According to r2SCAN, Ca₂Au₃GaAl₄ (P4̄m2) has a C_abs/V of a small sphere in water (400–700 nm) of 22 μm²/μm³ and a C_abs/V of a small sphere in water (700–1350 nm) of 5.2 μm²/μm³.
According to r2SCAN+rVV10, Pm-3m ZrRh3(111) on C2/m Y2Si2O7(110) has a shortest distance across the interface of 2.19 Å and an interface dipole of 0.91 eV.
At the r2SCAN level, BaCd₂P₂(202̄1) (P3̄m1) shows a γ_surf of 0.57 J/m².
At the r2SCAN, with independent particles level, Mg₂Hg (Pnma) shows an imaginary part of the film's refractive index at 365 nm of 3.47 and a film n at 365 nm of 0.80.